DFT results

According to LDA, delafossite CuAlO2 (R-3m) (-2% equibiaxial strain in (0001)) has an energy relative to the unstrained cell of 9.287 meV/atom and a mean in-plane stress, positive in tension of -8.073 GPa.
At the PBE level, K2S (Fm-3m) (+2% uniaxial strain along [111]) shows an energy relative to the unstrained cell of 0.962 meV/atom and a uniaxial stress, positive in tension of 0.412 GPa.
According to r2SCAN, Al1 Ga1 N2 (P4/mmm) (-3% [001] uniaxial strain) has an energy relative to the unstrained cell of 8.513 meV/atom and a uniaxial stress, positive in tension of -10.60 GPa.
At the PBEsol level, Ga1 H1 Si1 Sr1 (P3m1) (+3.6% biaxial strain parallel to (0001), zero out-of-plane strain) shows an energy relative to the unstrained cell of 24.85 meV/atom and a mean in-plane stress, positive in tension of 5.742 GPa.
At the AM05 level, BaCu2S2 (I4/mmm) (+2% biaxial strain in the (001) plane) shows an energy relative to the unstrained cell of 5.579 meV/atom and a mean in-plane stress, positive in tension of 2.303 GPa.
According to PET-MAD-S 1.6 (machine-learned potential), NaCl-type SrS (+3.6% equibiaxial strain in (001)) has an energy relative to the unstrained cell of 25.95 meV/atom and a mean in-plane stress, positive in tension of 3.811 GPa.
According to PET-OMAD-S (machine-learned potential), Zn2SSe (P-4m2) (+4.5% biaxial strain in the (001) plane) has an energy relative to the unstrained cell of 20.22 meV/atom and a mean in-plane stress, positive in tension of 3.280 GPa.
According to SevenNet-l3i5 (machine-learned potential), SiGe (P-6m2) (-1.2% biaxial strain in the (10-10) plane) has an energy relative to the unstrained cell of 2.710 meV/atom and a mean in-plane stress, positive in tension of -1.663 GPa.
According to PET-OMat-S (machine-learned potential), fluorite CaF2 (-1% equibiaxial strain in (001)) has an energy relative to the unstrained cell of 1.554 meV/atom and a mean in-plane stress, positive in tension of -1.800 GPa.
At the r2SCAN level, Pb3 S1 Sn3 Te5 (Pmmm) (+1.5% uniaxial deformation along [001], cell otherwise fixed) shows an energy relative to the unstrained cell of 1.766 meV/atom and a uniaxial stress, positive in tension of 1.167 GPa.
According to rev-vdW-DF2, H (Cmmm) (+1.5% shear strain between [010] and [100]) has an energy relative to the unstrained cell of 0.028 meV/atom and a shear stress of 0.022 GPa.
At the PET-OMat-S (machine-learned potential) level, Li1 Mg2 (P63/mmc) (-2% [0001] uniaxial strain) shows an energy relative to the unstrained cell of 1.533 meV/atom and a uniaxial stress, positive in tension of -1.147 GPa.
According to PET-MAD-S 1.6 (machine-learned potential), 3C-SiC (F-43m) (+1.6% uniaxial strain along [110]) has an energy relative to the unstrained cell of 3.289 meV/atom and a uniaxial stress, positive in tension of 6.419 GPa.
According to r2SCAN, Al1 Ga1 P2 (P3m1) (+2% equibiaxial strain in (0001)) has an energy relative to the unstrained cell of 10.26 meV/atom and a mean in-plane stress, positive in tension of 3.898 GPa.
According to PBE, S3 Se1 Zn4 (P3m1) ([0001], [1-100] shear strain component = +3.6%) has an energy relative to the unstrained cell of 2.280 meV/atom and a shear stress of 0.968 GPa.
According to GFN1-xTB (tight binding), C1 Ge1 (R-3m) (+1.2% equibiaxial strain in (0001)) has an energy relative to the unstrained cell of 3.805 meV/atom and a mean in-plane stress, positive in tension of 3.827 GPa.
At the CHGNet 0.3.0 (machine-learned potential) level, CuAu-I GaAlAs2 (+0.8% [001] uniaxial strain) shows an energy relative to the unstrained cell of 0.104 meV/atom and a uniaxial stress, positive in tension of 0.083 GPa.
According to RPBE, B2 N1 P1 (P3m1) ([11-20], [1-100] shear strain component = +5.4%) has an energy relative to the unstrained cell of 13.24 meV/atom and a shear stress of 8.427 GPa.
At the rigid-ion Morse (force field) level, rhombohedral BaTiO3 (R3m) (+1.5% biaxial strain parallel to (0001), zero out-of-plane strain) (remark: doubtful) shows an energy relative to the unstrained cell of 7.033 meV/atom and a mean in-plane stress, positive in tension of 5.685 GPa.
At the BKS (force field) level, rutile-type SiO2 (-3.6% uniaxial deformation along [110], cell otherwise fixed) shows an energy relative to the unstrained cell of 25.10 meV/atom and a uniaxial stress, positive in tension of -30.96 GPa.
At the PET-OMat-S (machine-learned potential) level, O3-NaRhO2 (R-3m) (-4.5% equibiaxial strain in (0001)) shows an energy relative to the unstrained cell of 43.32 meV/atom and a mean in-plane stress, positive in tension of -14.15 GPa.
At the PET-MAD-S 1.6 (machine-learned potential) level, anti-CdI2-type Ta2C (-1.2% equibiaxial strain in (0001)) shows an energy relative to the unstrained cell of 5.740 meV/atom and a mean in-plane stress, positive in tension of -5.506 GPa.
According to PBE, Cd3 Hg1 Te4 (Pm) (-3% [010] uniaxial strain) has an energy relative to the unstrained cell of 4.071 meV/atom and a uniaxial stress, positive in tension of -1.173 GPa.
According to revPBE+D3(BJ)+SOC, B2PSb (R3m) (+3% biaxial strain in the (0001) plane) has an energy relative to the unstrained cell of 24.29 meV/atom and a mean in-plane stress, positive in tension of 8.557 GPa.
According to PBE, rhombohedral KNbO3 (R3m) (-0.5% uniaxial strain along [0001]) has an energy relative to the unstrained cell of 0.288 meV/atom and a uniaxial stress, positive in tension of -0.975 GPa.
At the PBEsol level, Be1 O4 S1 (I-4) (+2% biaxial strain parallel to (001), zero out-of-plane strain) shows an energy relative to the unstrained cell of 1.205 meV/atom and a mean in-plane stress, positive in tension of 1.118 GPa.
At the PET-OMat-S (machine-learned potential) level, MgHgS2 (P-4m2) (-2% biaxial strain in the (001) plane) shows an energy relative to the unstrained cell of 3.134 meV/atom and a mean in-plane stress, positive in tension of -1.026 GPa.
At the SevenNet-l3i5 (machine-learned potential) level, vacancy-ordered double perovskite Cs2TeI6 (+1.6% equibiaxial strain in (001)) shows an energy relative to the unstrained cell of 0.738 meV/atom and a mean in-plane stress, positive in tension of 0.143 GPa.
At the PET-OMAD-S (machine-learned potential) level, B1 TaC (+1.6% biaxial strain parallel to (001), zero out-of-plane strain) shows an energy relative to the unstrained cell of 12.96 meV/atom and a mean in-plane stress, positive in tension of 11.40 GPa.
At the MACE-MPA-0 (machine-learned potential) level, Ta3TiSi8 (C222) (+1.2% uniaxial strain along [010]) shows an energy relative to the unstrained cell of 2.336 meV/atom and a uniaxial stress, positive in tension of 4.278 GPa.
According to PET-MAD-S 1.6 (machine-learned potential), C1 Ca1 N2 (R-3m) (+0.75% equibiaxial strain in (0001)) has an energy relative to the unstrained cell of 0.491 meV/atom and a mean in-plane stress, positive in tension of 0.691 GPa.
At the SevenNet-l3i5+D3(BJ) (machine-learned potential) level, Se5 Te1 (C2) (+1.5% equibiaxial strain in (010)) shows an energy relative to the unstrained cell of 1.691 meV/atom and a mean in-plane stress, positive in tension of 0.676 GPa.